First-principles data

Q: What does r²SCAN give for NASICON-type NaSn2(PO4)3 (R-3c, rhombohedral)?
A: The occupation n_5s per Sn atom is 0.6, the occupied Sn 5s band centre relative to the VBM is -8.61 eV, the occupation n_5p per Sn atom is 0.9, the occupied Sn 5p band centre relative to the VBM is -5.94 eV, the occupation n_3p per P atom is 1.0 and the occupied P 3p band centre relative to the VBM is -5.21 eV.

Task: estimate the r²SCAN result for Ti2AlC (R3m, rhombohedral).
Answer: average on-site force constant of Ti 258 N/m, average on-site force constant of Al 84 N/m and average on-site force constant of C 271 N/m

Task: estimate the r²SCAN result for PbFCl-type CaHCl (P4/nmm, tetragonal).
Answer: electron polaron coupling constant α 2.57, electron polaron binding energy Ep 138 meV, electron-polaron mass m_pol 1.1 m_0, hole–LO-phonon Fröhlich coupling αh 8.76 and average energy of the polar longitudinal-optic modes 52 meV

Q: What does r²SCAN give for Ba2AgBiO6 (C2/m, monoclinic)?
A: The B0 is 78 GPa.

Task: estimate the r2SCAN+rVV10 result for orthorhombic BaF2 (Pnma, orthorhombic).
Answer: magnetization M 0.00 μB/atom

Task: estimate the HSE result for a beryllium–cadmium defect pair (BeGa–CdGa) in GaN.
Answer: net magnetic moment of the defect with charge -1 1 Bohr magnetons and net magnetic moment of the defect with charge -2 0 Bohr magnetons

Task: estimate the r²SCAN result for V6Mo2Mn (C2/m, monoclinic).
Answer: ΔHf -0.06 eV per atom

Task: estimate the MACE-MPA-0+D3(BJ) (machine-learned potential) result for ordered GaTe0.5S0.5 (P63mc, hexagonal) (biaxially strained by +1.6% in the (0001) plane).
Answer: lowest optical-branch frequency at the BZ center (negative for an imaginary mode) 21.80 cm^-1

Q: What does r²SCAN give for Ca3Sn2PbTe6 (C2/m, monoclinic) (ε_biax = +1% in the (001) plane, all other strains zero)?
A: The lowest optical-branch frequency at the BZ center (negative for an imaginary mode) is -48.67 cm^-1.

Q: What does r²SCAN give for ordered GaAs0.75P0.25 (P-43m, cubic)?
A: The main component Vzz of the EFG tensor at Ga is -0.41 ×10²¹ V/m², the gallium electric field gradient (EFG) asymmetry parameter is 0.00, the unsigned quadrupole coupling constant (QCC) of Ga is 1.70 MHz, the highest Ga NQR frequency is 0.849 MHz, the main component Vzz of the EFG tensor at As is -1.20 ×10²¹ V/m² and the arsenic electric field gradient (EFG) asymmetry parameter is 0.00.

Q: What does r2SCAN+rVV10 give for Cd4Te3S (Pmn21)?
A: The B0 is 47 GPa.

Q: What does r²SCAN give for YZr7 (Fm-3m)?
A: The Y 4d contribution to N(EF) in states per eV per Y atom is 0.81 and the Zr 4d contribution to N(EF) in states per eV per Zr atom is 1.33.

Q: What does r2SCAN+rVV10 give for Na2La2PaSe6 (C2/m, monoclinic)?
A: The depth of the other spin channel's band edge below the valence band maximum is 1.72 eV and the opposite-spin conduction band edge above the CBM is 0.09 eV.

Task: estimate the HSE result for a sulfur–sulfur defect pair (SO–SO) in baddeleyite-type HfO2 (remark: the host may rearrange around S_O–S_O(+8); S_O–S_O(+8) may not be converged; a level of S_O–S_O may be missing).
Answer: complex binding energy for (S_O–S_O)^•••••••• formed from S_O^•••• + S_O^•••• (isolated defects minus complex) -1.54 eV

Q: What does HSE give for Tl4InP3S3 (Pmm2, orthorhombic)?
A: The computed Eg is 0.58 eV.

Task: estimate the r2SCAN+U result for Zn2FeRh3O8 (R-3m, rhombohedral).
Answer: elastic constant C11 302 GPa, elastic constant C12 169 GPa, elastic constant C13 148 GPa, elastic constant C33 248 GPa, elastic constant C44 53.4 GPa and elastic constant C14 5.8 GPa

Q: What does r2SCAN+rVV10 give for Rb2Tb2PuS6 (C2/m, monoclinic)?
A: The conduction-band effective mass along a is 22 m_0 and the electron effective mass along [010] is 49 m_0.

Task: estimate the r2SCAN+rVV10 result for amorphous Sn57Si29W14 oxide (remark: a learned potential made the glass; this method failed its lab check; its conductivities tend to be low).
Answer: kAF (T = 600 K) 0.644 W/m·K

Task: estimate the r²SCAN result for Zr2Cu3Ga4 (Cmce, orthorhombic).
Answer: Zr 4d contribution to N(EF) in states per eV per Zr atom 0.71, Cu 3d contribution to N(EF) in states per eV per Cu atom 0.098, Ga 4s contribution to N(EF) in states per eV per Ga atom 0.022 and Ga 4p contribution to N(EF) in states per eV per Ga atom 0.22

Q: What does GGA-PBEsol give for Y2InSbO7 (Ama2, orthorhombic) (in the unit cell of Y2InBiO7)?
A: The lowest optical-branch frequency at the BZ center (negative for an imaginary mode) is 72.80 cm^-1, the mean high-frequency relative permittivity is 4.534 and the long-wavelength refractive index n∞ averaged over polarisation directions is 2.129.

Task: estimate the r²SCAN result for stibiocolumbite (NbSbO4) (T = 600 K).
Answer: κL ∥ a (within one 100 nm grain) 1.6 W/m·K, grain-interior phonon thermal conductivity parallel to b at 100 nm grain size 1.2 W/m·K and c-axis lattice thermal conductivity of a single 100 nm grain 1.5 W/m·K

Q: What does r2SCAN+rVV10 with HSE06 band edges give for Dy on Ge's site in beta-GeSe2 (P21/c) (site 4e at 0.17 0.15 0.28, in the growth that favours it most)?
A: The ΔHf (EF = E_VBM + Eg/2) is 1.81 eV.

Q: What does rVV10 give for an ultrathin sheet of CuTeSeCl (P21/c, monoclinic) (3L)?
A: The reciprocal of the direction-averaged inverse hole effective mass is 3.684 m_0.

Task: estimate the r2SCAN+rVV10 result for Cs2PbNb6Cl18 (R-3).
Answer: elastic constant C15 -6.1 GPa

Task: estimate the HISS+SOC result for Ir2RhAl3 (Cmmm).
Answer: volume per atom 13.1 Å^3/atom

Q: What does r²SCAN give for MgHf2O5 (Cmcm)?
A: The median optical transition energy is 10.01 eV.

Q: What does r²SCAN give for a Lu contact on CdS(0001)?
A: The interface energy E_int is -4.39 J m⁻².

Q: What does r²SCAN give for BaMgPdGa2 (Imm2, orthorhombic)?
A: The elastic constant C11 is 88.4 GPa, the elastic constant C12 is 26.1 GPa, the elastic constant C13 is 45.4 GPa, the elastic constant C22 is 98.7 GPa, the elastic constant C23 is 48.8 GPa and the elastic constant C33 is 82.4 GPa.

Q: What does r²SCAN give for Na8Ti5O14 (P-1, triclinic)?
A: The computed minimum direct band gap is 4.10 eV.

Q: What does r²SCAN give for Hf6PtIn2 (P-62m, hexagonal)?
A: The main component Vzz of the EFG tensor at In is 18.0 ×10²¹ V/m², the indium electric field gradient (EFG) asymmetry parameter is 0.00, the unsigned quadrupole coupling constant (QCC) of In is 336 MHz and the highest In NQR frequency is 56.0 MHz.

Q: What does r²SCAN give for K2Na(NH2)3 (P42/m, tetragonal)?
A: The main component Vzz of the EFG tensor at Na is 0.69 ×10²¹ V/m², the sodium electric field gradient (EFG) asymmetry parameter is 0.40, the unsigned quadrupole coupling constant (QCC) of Na is 1.74 MHz and the highest Na NQR frequency is 0.895 MHz.

Task: estimate the r2SCAN+rVV10 result for Tl2PuSnSe4 (P2/m, monoclinic).
Answer: ΔHf -0.91 eV per atom